First-principles data

GaAl5N5As (P3m1); rVV10; unit cell volume 157.5 Å³; number of formula units Z 1
monoclinic La8CuGa2 (C2/m); r²SCAN; unit cell volume 666.6 Å³; number of formula units Z 2; volume per atom 30.30 Å³
trigonal Zn2BeSe3 (P31); r2SCAN+rVV10; unit cell volume (18 atoms) 369.7 Å³
SrLiZn (P4/nmm); r²SCAN; unit cell volume (6 atoms) 165.4 Å³
tetragonal strontium aluminum niobate (Sr2AlNbO6) (I4/m); MS1 (remark: doubtful); unit cell volume (Z = 2) 238.7 Å³
hexagonal Ir4Co5Ni (P-6m2); MACE-MPA-0 (machine-learned potential); unit cell volume 127.1 Å³; number of formula units Z 1
cubic YbPtSb (F-43m); PET-OMat-S (machine-learned potential); unit cell volume (12 atoms) 281.1 Å³
tetragonal ordered Mg1.5Cd1.5Sb2 (P-42m); PBE; unit cell volume (10 atoms) 312.3 Å³
Li2CdI4 (I-42m); r²SCAN; unit cell volume 525.1 Å³; number of formula units Z 2; volume per atom 37.51 Å³
orthorhombic Pb3C2Ge (Imm2); vdW-DF-C09; unit cell volume (Z = 2) 277.5 Å³
monoclinic RbGeH2 (C2); r2SCAN+rVV10; unit cell volume (16 atoms) 380.3 Å³
LaNiSi2 (R-3m); r²SCAN; unit cell volume (hexagonal axes) 218.7 Å³; number of formula units Z 3; volume per atom 18.23 Å³
rhombohedral TiAlH6 (R-3); PET-OMat-S (machine-learned potential) (remark: doubtful: it relaxed to a cell whose proportions differ from the given one's by over 8%); unit cell volume (hexagonal axes, Z = 3) 207.1 Å³
monoclinic ordered K1.5Na1.5ScIn2O6 (C2/m); r²SCAN; unit cell volume (48 atoms) 631.7 Å³
stannite-type Cu2HgSiTe4; r2SCAN+D4; unit cell volume 442.5 Å³; number of atoms in the cell 16
cubic AlCu (Pm-3m); r²SCAN; unit cell volume (Z = 1) 25.81 Å³
orthorhombic chromium tetraboride (CrB4) (Immm); PBEsol; unit cell volume (10 atoms) 72.81 Å³
tetragonal SiS2 (I-42d); r²SCAN; unit cell volume 268.2 Å³; number of formula units Z 4; volume per atom 22.35 Å³
rhombohedral ordered Si0.5Sn0.5 (R3m); PBE; unit cell volume (hexagonal axes) 847.4 Å³; number of atoms in the cell 30; volume per atom 28.25 Å³
orthorhombic VMo3Ge8 (Immm); r²SCAN; unit cell volume (24 atoms) 357.9 Å³
hexagonal Cs6CuAgO2 (P-6m2); r²SCAN; unit cell volume 402.2 Å³; number of formula units Z 1
As2S2Se (R-3m); rev-vdW-DF2; unit cell volume (hexagonal axes) 322.5 Å³; number of formula units Z 3
Zr2Hf4SeS (Amm2); r²SCAN; unit cell volume 314.0 Å³; number of formula units Z 2; volume per atom 19.63 Å³
trigonal NbW2S4Se2 (P-3m1); rev-vdW-DF2; unit cell volume (9 atoms) 171.4 Å³
tetragonal Li2ZnF4 (I-42m); rev-vdW-DF2; unit cell volume (14 atoms) 180.2 Å³
CaCo2Si2 (I4/mmm); r²SCAN; unit cell volume (10 atoms) 147.7 Å³; volume per atom 14.77 Å³
Nb3Mo3PtAl (R3); BEEF-vdW; unit cell volume (hexagonal axes, 24 atoms) 397.1 Å³; volume per atom 16.55 Å³
monoclinic zirconia (P21/c); PBEsol; unit cell volume (12 atoms) 139.8 Å³
tetragonal PrGaGe (I41md); r²SCAN; unit cell volume (12 atoms) 269.5 Å³
orthorhombic Ti2Pd2GaSb (Ama2); PET-OMat-S+D3(BJ) (machine-learned potential); unit cell volume 874.1 Å³; number of formula units Z 8; volume per atom 18.21 Å³
monoclinic LuBi12Sc11O48 (C2); r2SCANh; unit cell volume 1807 Å³; number of atoms in the cell 144
hexagonal Pd2AgZn6 (P-62m); SevenNet-0 (machine-learned potential); unit cell volume 138.7 Å³; number of formula units Z 1; volume per atom 15.41 Å³